formula, symmetry, method, cell volume (18 atoms) [Å³]
CoWO3(BO3), "P-3, trigonal", r2SCAN+U, 182.9